stibnite Sb2S3, S interstitial (S_i)
functional: r²SCAN+rVV10 with HSE06 band edges
remark: further charges may be stable
ZPL energy for hole capture by the +1 charge state: 0.95 eV
Franck–Condon relaxation energy on hole trapping by the +1 charge state: 0.70 eV

YAgSeS (P2_1)
functional: r²SCAN + SOC
intrinsic thermopower at 900 K: -115 uV/K

LaLu3Co4Si4 (I4mm)
functional: PBEsol
average volume per atom: 17 Å³/atom

LiThNSe (R-3m)
functional: r²SCAN
shortest Th–N distance: 2.35 Å
shortest Li–Se distance: 2.50 Å